Simulation summary

[r²SCAN+U+rVV10] K2AgCuCl5 (space group Cmc2_1): total spin moment = 0.00 μB/formula unit